According to ensemble Monte Carlo (on r²SCAN's valleys corrected by HSE06), tetragonal As4 Be1 Sn2 Zn1 in I-4, #82 has a drift velocity of electrons at 100 kV/cm of 0.67 10⁷ cm/s.